Computed values

Task: estimate the r2SCAN+D3(BJ) result for SrBi$_{2}$O$_{4}$ in C2/m, monoclinic.
Answer: cell volume (28 atoms) 502.3 Å³

Task: estimate the rigid-ion Morse (force field) result for GeSnO4 in F-43m.
Answer: cell volume 592.2 Å³ and number of formula units Z 4